Calculated properties

With r2SCAN+rVV10, we obtain for C12H10CrO6 (P21) a computed least direct gap of 2.38 eV.
With DFT-HSE06, we obtain for CeHo2K3S6 (C2/m) (remark: 4f levels left out) a computed least direct gap of 2.94 eV.
With r2SCAN+U, we obtain for CdCl5Ni (C2/c) a computed least direct gap of 0.57 eV.
With DFT-HSE06, we obtain for Br2CaO2Pb2 (C2/m) a computed least direct gap of 3.42 eV, a computed band gap with spin-orbit coupling of 3.24 eV and a computed least direct gap with spin-orbit coupling of 3.27 eV.
With DFT-HSE06, we obtain for EuNO4 (Aem2) a computed least direct gap of 3.05 eV.
Calculations on AgAlFr2I6 (Fm-3m) with r2SCAN+rVV10 yield a computed least direct gap of 0.41 eV, a computed band gap with spin-orbit coupling of 0.14 eV and a computed least direct gap with spin-orbit coupling of 0.14 eV.
Calculations on C8H10Cl2O4Pb2 (P2_1/c) with r2SCAN+rVV10 yield a computed least direct gap of 4.13 eV and a computed band gap with spin-orbit coupling of 3.55 eV.
Calculations on CuF8H2Rb (C2/m) with DFT-HSE06 yield a computed least direct gap of 2.66 eV and a computed band gap with spin-orbit coupling of 2.64 eV.
Calculations on CaCdLi2Sb2 (Pmc2_1) with DFT-HSE06 yield a computed least direct gap of 1.17 eV, a computed band gap with spin-orbit coupling of 0.72 eV and a computed least direct gap with spin-orbit coupling of 0.96 eV.
Calculations on half-Heusler RuSbV with DFT-HSE06 yield a computed least direct gap of 1.74 eV and a computed band gap with spin-orbit coupling of 1.05 eV.
With DFT-HSE06, we obtain for AuBr4Fe (P-42c) a computed least direct gap of 2.12 eV and a computed band gap with spin-orbit coupling of 1.81 eV.
Calculations on TlCdSbS3 (Pmn21) with DFT-HSE06 yield a computed least direct gap of 2.40 eV.
With DFT-HSE06, we obtain for LiAlBr4 (I-4) a computed least direct gap of 5.86 eV and a computed band gap with spin-orbit coupling of 5.67 eV.
Calculations on LiPu2S6Tl3 (C2/m) with r2SCAN+rVV10 yield a computed least direct gap of 0.50 eV.
With DFT-HSE06, we obtain for Bi3I3OS2 (P31m) a computed least direct gap of 2.45 eV and a computed band gap with spin-orbit coupling of 1.44 eV.
Calculations on Ca4GeP4 (P42/nmc) with DFT-HSE06 yield a computed least direct gap of 0.80 eV and a computed band gap with spin-orbit coupling of 0.79 eV.